compound; symmetry; theory; remark; result
BaCuGe; P-6m2; mBEEF; -; "volume of the conventional unit cell 78.23 Å³; number of formula units Z 1; volume per atom 26.08 Å³"
KU2O6; F-43m; r2SCAN+U; -; "unit cell volume 605.2 Å³; number of formula units Z 4"
Rb6Na4Tl13; Im-3; r2SCAN+rVV10; -; "cell volume 1564 Å³; number of atoms in the cell 46"
TiV2O4; C2/m; r2SCAN+U; -; "cell volume V 148.4 Å³; number of atoms in the cell 14; volume per atom 10.60 Å³"
Ba2InSn3; Cm; HSEsol; -; cell volume V (Z = 2) 389.5 Å³
Cu3VO5; P2/c; r2SCAN+U; -; volume of the conventional unit cell (36 atoms) 442.4 Å³
PbAsO3; Fm-3m; SevenNet-l3i5 (machine-learned potential); -; "unit cell volume 515.4 Å³; number of atoms in the cell 40"
BaGa3Sn2; P-3m1; r²SCAN; -; "volume of the conventional unit cell (6 atoms) 157.2 Å³; volume per atom 26.19 Å³"
TiP-type ZrAs; -; PET-OMat-S (machine-learned potential); -; "volume of the conventional unit cell (Z = 4) 165.0 Å³; volume per atom 20.63 Å³"
Sr3CaAg8Al8; I4mm; r²SCAN; -; "cell volume V 866.5 Å³; number of atoms in the cell 40"
Al2AsP; R3m; r²SCAN; -; "conventional cell volume (hexagonal axes) 520.5 Å³; number of formula units Z 6; volume per atom 21.69 Å³"
Tl3CuNb2Se12; P2_1/c; r2SCAN0; -; "volume of the unit cell 2008 Å³; number of atoms in the cell 72; volume per atom 27.89 Å³"
Ti4CuAu3; Pmm2; r²SCAN; -; "unit cell volume 129.8 Å³; number of formula units Z 1"
NiAu2Sb6; P-31m; r2SCAN+rVV10; -; "unit cell volume (9 atoms) 219.7 Å³; volume per atom 24.41 Å³"
Sr2ScZn3Sn4; P-4m2; r²SCAN; -; "unit cell volume 255.6 Å³; number of formula units Z 1"
Ta3Nb3C5N; Pm; r²SCAN; -; unit-cell volume (Z = 1) 143.6 Å³
A15 Zr3Au; -; revTPSS; -; "unit-cell volume 163.6 Å³; number of atoms in the cell 8"
Cs4Zn3As2S2; C2/m; HSE06+D3; -; "unit cell volume 1261 Å³; number of atoms in the cell 44; volume per atom 28.65 Å³"
SrAl2O4; C2; r²SCAN; -; volume of the conventional unit cell (Z = 4) 385.8 Å³
AsP; P-3m1; HSE06+D3(BJ); doubtful: it relaxed to a cell whose proportions differ from the given one's by over 8%; "unit cell volume 80.99 Å³; number of atoms in the cell 4; volume per atom 20.25 Å³"
CdMn3O4; P-43m; r2SCAN+U; -; unit cell volume (Z = 1) 112.0 Å³
Pd2AuMg; P4_2/mmc; PET-OMat-S (machine-learned potential); -; unit cell volume (Z = 4) 261.1 Å³
CSe2; P42/mnm; HSE06+D3; -; conventional cell volume (6 atoms) 214.2 Å³
MgAg2; Cmcm; EAM (force field); -; "unit cell volume 224.3 Å³; number of formula units Z 4"